First-principles data

formula, space group, case, theory, electron deformation potential [eV]
monoclinic zinc diarsenide, P2₁/c, -, "strained cells' levels (r2SCAN, without spin-orbit coupling)", 2.9
hexagonal KSnSb, P6₃mc, "temperature: 600, bands: hse06, carriers: electrons, doping: 19", "strained cells' levels (r2SCAN, without spin-orbit coupling)", 2.3